Computed values

δ-NbN (100)/cubic barium zirconate (100) interface
functional: r²SCAN+rVV10 with HSE06 band edges
remark: this method failed a lab check: a barrier's change between two metals on one substrate
electron Schottky barrier: 0.226 eV
hole Schottky barrier: 4.45 eV

Pt3Zn–gallium nitride (0001) interface
functional: r²SCAN with HSE06 band edges
remark: this method failed its lab check
electron Schottky barrier: 1.46 eV
hole Schottky barrier: 1.69 eV

B substituting for Si at the Pt2Si(001)/Si(001) interface, 1.69×10¹⁴/cm²
functional: DFT (r2SCAN)
remark: the Fermi level reaches a band edge; an idealized interface; this method failed its lab check
ΦBn: 0.76 eV
SBH for holes: 0.02 eV

fcc silver (111)/stannite Cu2CdSnTe4 (101) interface, coincidence cell 3
functional: r²SCAN+rVV10 with HSE06 band edges
remark: this method failed a lab check: a barrier's change between two metals on one substrate
electron Schottky barrier: 0.268 eV
hole Schottky barrier: 0.244 eV